Simulation summary

Sc4C2TeS (P-6m2, No. 187) was studied in r²SCAN, where its calculated electronic band gap equals 0.0 eV.